First-principles data

Task: estimate the r²SCAN result for CdSn<sub>2</sub>S<sub>3</sub> (Cmcm) (remark: doubtful: it includes the strain energy of another functional's geometry).
Answer: E − E(I4/mmm ordering) 5.329 meV/atom